tetragonal sodium tetrafluoroberyllate [I4/mmm]
functional: r2SCAN0
net moment: 0.00 μB/formula unit

black dioptase (CuSiO3) [R-3]
functional: r2SCAN+U
total magnetic moment: 0.00 μB per formula unit

orthorhombic Rh-Cu-Ag compound Rh₃Cu₂Ag₂ [Cmcm]
functional: LDA
magnetic moment: 0.00 μB per formula unit

monoclinic Co-Ni-Pt compound Co₈NiPt₂ [Cm]
functional: PBEsol
remark: another spin order may be lower
total magnetic moment: 14.86 μB/formula unit

tetragonal LaCoAs (lanthanum cobalt arsenide) [I4₁md]
functional: HSE06
remark: another spin order may be lower
total magnetic moment per formula unit: 1.00 μB

orthorhombic HfMn₂B₄ (hafnium manganese boride) [Immm]
functional: r2SCAN
net moment: 4.80 μB per formula unit

tetragonal Ti₂VNiIr₂Al₂ [P4̄m2]
functional: r2SCAN
net magnetic moment: 0.00 μB per formula unit

tetragonal U-Co-Sn compound UCoSn₅ [P4/mmm]
functional: LDA
remark: another spin order may be lower
net magnetic moment: 1.98 μB/formula unit

Na2ScH4 [R-3m]
functional: r2SCAN+rVV10
total magnetic moment: 0.00 μB per formula unit

monoclinic lanthanum phosphate [P2₁/c]
functional: HSE06
net moment per formula unit: 0.00 μB

orthorhombic MgPt₃O₆ (magnesium platinum oxide) [Cmmm]
functional: r2SCAN
net moment per formula unit: 0.00 μB

cubic LiMgPtGe (lithium magnesium platinum germanide) [F4̄3m]
functional: PBEsol
total spin moment: 0.00 μB/formula unit

monoclinic Mg₄Hf₇N₁₂ (magnesium hafnium nitride) [C2]
functional: HSE06
magnetic moment: 0.00 μB per formula unit

rhombohedral La₂NiTiO₆ (lanthanum nickel titanium oxide) [R3̄]
functional: r2SCAN+rVV10
remark: not the ground state
total magnetic moment per formula unit: 2.0 μB

rhombohedral Zr-Co-Zn compound Zr₂CoZn₁₆ [R3m]
functional: r2SCAN
net magnetic moment: 1.5 μB per formula unit

FeRuZn6 [Cmcm]
functional: HSE12s
remark: not the ground state
magnetic moment: 3.29 μB per formula unit